First-principles data

| formula | symmetry | case | functional | remark | result |
|---|---|---|---|---|---|
| NaAlGe | P4/nmm | (100) surface, ending in NaAlGe over NaAlGe | DFT (r2SCAN) | - | outer atoms move out from slab middle (Na) 0.04 Å; outer atoms move out from slab middle (Al) -0.16 Å; outer atoms move out from slab middle (Ge) 0.00 Å |
| Cl6PdS2 | P-1, #2 | - | r2SCAN+rVV10 shifted to the HSE06 gap | - | onset of direct absorption at 1 per μm 3.17 eV; theoretical onset above band gap 0.34 eV; onset of direct absorption at 10 per μm 3.40 eV; direct absorption at 589 nm 0.00 per μm; efficiency of an ideal solar cell 0.5 μm thick by direct absorption 4.1 % |
| Bi6ZnO7(PO4)2 | C2 | Fe on Zn's site | hybrid DFT (HSE06) | - | transition level above valence band (-1/-2) 3.77 eV; transition level below conduction band (-1/-2) 0.29 eV |
| Al2HfSc4 | R-3m, #166 | - | DFT (r2SCAN) | - | bulk modulus 72 GPa |
| Rh2In3 | P-3m1 | -1.6% uniaxial strain along [0001] | hybrid DFT (HSE06) | - | volume 19.0 Å³/atom |
| Li8Nb7O24Ta | R3, #146 | neutral Ta vacancy (VTa), tantalum-rich environment | DFT (r2SCAN) | - | defect formation energy 14.63 eV |
| K2SrF6 | P-1 | - | DFT (r2SCAN) | - | electron mass (at 3° from [1−10]) 28 m_e |
| SbSc2Se | P-6m2, #187 | - | DFT (r2SCAN) | - | interband ε2 (0.5 eV) 3.1; interband ε2 (0.75 eV) 8.6; interband ε2 (1 eV) 9.6; interband ε2 (1.25 eV) 9.2; interband ε2 (1.5 eV) 9.8; interband ε2 (2 eV) 9.1 |
| trigonal F6Li2Zr(10-11) | - | F termination above F | DFT (r2SCAN) | - | outer atoms move out from slab middle (F) -0.01 Å |
| InZn3Zr12 | P4/mmm, #123 | - | DFT (r2SCAN) | - | states at the Fermi level 0.81 per eV per atom |
| Mg2V2O7 | C2/m | - | DFT (r2SCAN) | - | bulk modulus 114 GPa |
| crystalline NbN on amorphous Al2O3 | - | - | r2SCAN with HSE06 band edges | a learned potential made the glass; doubtful | hole barrier 5.021 eV |